First-principles data

cubic strontium titanium oxide (Pm-3m, cubic) by DFT-HSE06 => unit-cell volume 59.05 Å³, number of formula units Z 1, volume per atom 11.81 Å³